Ti$_{6}$FeGa$_{2}$ intermetallic [P-62m]; r²SCAN + spin-orbit coupling; spin magnetisation 0.06 T
AlCuSiO$_{4}$ [I-4]; r²SCAN; energy of formation -2.52 eV per atom